* hexagonal GaN, complex formed by calcium substituting for gallium and silicon substituting for gallium: HSE06 net spin moment at charge +1 1 Bohr magnetons, net spin moment at charge 0 0 Bohr magnetons
* θ-Al2O3, complex formed by silicon substituting for aluminum and a vacancy on the aluminum sublattice: HSE06 (remark: the host may rearrange around Si_Al–v_Al(-1)) net spin moment at charge -1 1 Bohr magnetons